First-principles data

FeAlO₄ (I4₁md, #109) by HSE06 → conventional cell volume 213.0 Å³, number of formula units Z 4
Mn₅H₂F₈ (Pmn2₁, #31) by r2SCAN+U → unit cell volume 376.2 Å³, number of formula units Z 2, volume per atom 12.54 Å³
Co₂PI (P6̄m2, #187) by vdW-DF-cx → unit-cell volume (4 atoms) 63.31 Å³
CrTe₅ (P1̄, #2) by r2SCAN+rVV10 → conventional cell volume 372.4 Å³, number of atoms in the cell 12
GaP by PBE → volume of the unit cell (8 atoms) 166.7 Å³
C₁₂H₁₀Cl₂ZnN₂O₄ (P1̄, #2) by PET-MAD-S 1.6+D3(BJ) (machine-learned potential) → volume of the unit cell 320.0 Å³, number of atoms in the cell 31
CoNi₂ (Pnma, #62) by r2SCAN → volume of the conventional unit cell 126.7 Å³, number of formula units Z 4, volume per atom 10.56 Å³
Zr₄AuHgC₂ (P6̄m2, #187) by PET-OMAD-S (machine-learned potential) → cell volume V (8 atoms) 136.0 Å³